- LiIn2 (I4/mmm): r2SCAN meta-GGA net moment per formula unit 0.00 μB
- ZrNiPtZn (F-43m): r2SCAN meta-GGA total magnetic moment per formula unit 0.00 μB
- CeZn5 (P6/mmm): DFT (PBE) (remark: other calculations of this phase find no net moment) total magnetic moment per formula unit 1.12 μB
- Rb2TlVOF5 (I4mm): r2SCAN+U magnetic moment 1.0 μB/formula unit
- Ti2FeN (R-3m): DFT (PBEsol) (remark: other calculations of this phase find no net moment) magnetic moment 0.66 μB/formula unit
- Mn2O3(OH) (Pm): r2SCAN+U (remark: the magnetic order is undecided) magnetic moment 7.0 μB/formula unit
- parkerite-type Rh3Bi2Se2: DFT (PBEsol) net moment 0.00 μB/formula unit
- GdPt2Au2 (Cmmm): r2SCAN meta-GGA magnetic moment per formula unit 0.00 μB
- Mg2Si (Cmc21): DFT (PBE) magnetic moment 0.00 μB per formula unit
- FePd5 (R32): LAK net moment 4.93 μB/formula unit
- HgTa2O6 (Pbcn): r2SCAN+rVV10 total spin moment 0.00 μB per formula unit
- Fe4CoPdNi2 (I4mm): r2SCAN meta-GGA (remark: another spin order may be lower) magnetic moment per formula unit 15.40 μB
- KMoO(PO4)Cl (P4/nmm): r2SCAN+U net moment 0.00 μB/formula unit
- CdZnSi2As4 (I-4): r2SCAN meta-GGA net magnetic moment 0.00 μB/formula unit
- Mo3MnSe8 (R-3m): rev-vdW-DF2 (remark: another spin order may be lower) net moment 1.52 μB/formula unit
- BaNi2Sb4 (Fddd): r2SCAN meta-GGA net magnetic moment 0.00 μB per formula unit
- Ti2Ga (P6_3/mmc): revTPSS total magnetic moment per formula unit 0.00 μB
- Cr2F3Cl3 (R3): rev-vdW-DF2 (remark: another spin order may be lower) magnetic moment 6.0 μB per formula unit
- SrLuCuS3 (Cmcm): r2SCAN meta-GGA net magnetic moment 0.00 μB per formula unit
- Cu5Si2S (R-3m): r2SCAN meta-GGA net moment 0.00 μB/formula unit
- Ti3WC4 (R-3m): r2SCAN meta-GGA magnetic moment 0.00 μB/formula unit
- Ca4MnHgO6 (C2/m): r2SCAN meta-GGA (remark: another spin order may be lower) magnetic moment per formula unit 5.00 μB
- Co15RuAl15B (Pc): r2SCAN meta-GGA total magnetic moment per formula unit 0.00 μB
- Sc6FeAl2 (Fm-3m): r2SCAN meta-GGA total magnetic moment 1.00 μB/formula unit
- CuGaAs2Se2 (Cm): r2SCAN meta-GGA magnetic moment 0.00 μB/formula unit
- BaV2PbO6 (P4/mmm): HSE06 hybrid DFT (remark: another spin order may be lower) total magnetic moment per formula unit 2.00 μB
- TiVO4 (I41md): HSE06 hybrid DFT net magnetic moment 1.00 μB per formula unit
- GeSbAsSe5 (P2_1/c): r2SCAN+rVV10 net magnetic moment 0.00 μB/formula unit
- Rb6Pb6Ti4Si2O21 (P-31m): r2SCAN meta-GGA total spin moment 0.00 μB per formula unit
- LiSnP (P6_3mc): r2SCAN+rVV10 magnetic moment 0.00 μB per formula unit
- MgHf2Zr2 (Cmcm): r2SCAN meta-GGA total spin moment 0.58 μB per formula unit
- beta-HfNCl: r2SCAN+rVV10 net magnetic moment 0.00 μB per formula unit